DFT results

At the DFT (r2SCAN) level, Sc$_{4}$SnC$_{2}$As (No. 187) shows a lightness (L*) of 79, a colour parameter a* of -7, a b* value of 12 and a CIELAB chroma C* of 14.
At the DFT (r2SCAN) level, Mo3Al2Si4 (C2) shows a lightness (L*) of 74, a colour parameter a* of 0.00, a b* value of -1 and a CIELAB chroma C* of 1.
At the r²SCAN+rVV10 level, Ba$_{2}$Sb$_{3}$ (No. 71) shows a lightness (L*) of 75, a colour parameter a* of 2, a b* value of 0.00 and a CIELAB chroma C* of 2.
According to DFT (r2SCAN), Y$_{5}$NiGa$_{2}$ (No. 55) has a lightness (L*) of 76, a colour parameter a* of 3, a b* value of 4 and a CIELAB chroma C* of 5.